DFT results

We ran DFT (r2SCAN) on BaHf(PO$_{4}$)$_{2}$ (C2/m) and found that its conduction-band Fröhlich electron–phonon coupling constant is 5.92 and its mean energy of the longitudinal polar phonons is 45 meV.